Calculated properties

## CeEuTe6 in Amm2
r²SCAN+rVV10 results
total magnetic moment per atom: 0.00 μ_B/atom

## ScTa2Fe3 in P4/mmm
HSE06 results
total magnetic moment per atom: 0.86 μ_B/atom

## FeCo3 in P4/nmm
r2SCAN results
total magnetic moment per atom: 2.13 μ_B/atom

## Sr2CdTcO6 in P-1
r2SCAN results
total magnetic moment per atom: 0.10 μ_B/atom

## Li2FeO2 in Immm
r²SCAN+U results
total magnetic moment per atom: 0.00 μ_B/atom

## RbAgPdF5 in Imma
r2SCAN results
total magnetic moment per atom: 0.12 μ_B/atom

## Co5Si6 in Immm
PBEsol results
total magnetic moment per atom: 0.17 μ_B/atom

## Cr2GeO5 in Cmcm
HSE06 results
total magnetic moment per atom: 0.00 μ_B/atom

## CsNaCoCl4 in P21/m
r²SCAN+U+rVV10 results
total magnetic moment per atom: 0.00 μ_B/atom

## CrMoN2 in Pmn21
r2SCAN results
total magnetic moment per atom: 0.00 μ_B/atom

## PdCrSnO6 in P42nm
r2SCAN results
total magnetic moment per atom: 0.00 μ_B/atom

## YSc2Mg9 in R-3m
r2SCAN results
total magnetic moment per atom: 0.10 μ_B/atom

## ScMn3Co4Sb4 in P-43m
r2SCAN results
total magnetic moment per atom: 0.69 μ_B/atom

## GdCu3(OH)6Cl3 in P-3m1
r2SCAN results
total magnetic moment per atom: 0.00 μ_B/atom

## ordered Mg0.5Hg0.5S in P-4m2
r²SCAN+rVV10 results
total magnetic moment per atom: 0.00 μ_B/atom

## Y2IrO5 in P21/c
r2SCAN results
total magnetic moment per atom: 0.00 μ_B/atom